We ran r2SCAN with HSE06 band edges on a Si-on-B substitution (Si_B) in BiB₃O₆ (Pca2₁) (4a site at (0.07, 0.67, 0.55)) (remark: further charges may be stable) and found that its unpaired electron count at charge +1 is 0.00 and its unpaired electron count at charge 0 is 1. When the As vacancy (V_As) in tetragonal As₂O₅ (4a site at (0.1, 0.1, 0)) is calculated with r2SCAN with HSE06 band edges, the unpaired electron count at charge -5 is 0.00. When O vacancy in SrCaO2 (I41/amd) is calculated with r2SCAN with HSE06 band edges (remark: further charges may be stable), the unpaired electron count at charge +2 is 0.00, the unpaired electron count at charge +1 is 1 and the unpaired electron count at charge 0 is 0.00. We ran r2SCAN with HSE06 band edges on the O vacancy (V_O) in orthorhombic-I ZrO₂ (8c lattice site at (0.13, 0.71, 0.37) in reduced coordinates) (remark: further charges may be stable) and found that its unpaired electron count at charge +2 is 0.00, its unpaired electron count at charge +1 is 1 and its unpaired electron count at charge 0 is 0.00. We ran r2SCAN+rVV10 with HSE06 band edges on a native Ti interstitial (Tiᵢ) in Ti₃Pb₂O₈ (C2/m) (remark: further charges may be stable) and found that its unpaired electron count at charge +4 is 0.00 and its unpaired electron count at charge +3 is 1. We ran r2SCAN with HSE06 band edges on the Ba vacancy (V_Ba) in BaCN₂ (R-3c) (remark: further charges may be stable; By its imaginary polar vibration the perfect crystal would distort at 0 K, and these numbers are for the undistorted form) and found that its unpaired electron count at charge -1 is 1 and its unpaired electron count at charge -2 is 0.00. We ran r2SCAN with HSE06 band edges on the O vacancy (V_O) in TaLiO₂ (P6₃/mmc) and found that its unpaired electron count at charge 0 is 0.00, its unpaired electron count at charge -1 is 1 and its unpaired electron count at charge -2 is 0.00. We ran r2SCAN with HSE06 band edges on a Mg antisite on the Zn site (Mg_Zn) in ZnMg₂Se₂S (Cmc2₁) and found that its unpaired electron count at charge +1 is 1 and its unpaired electron count at charge 0 is 0.00.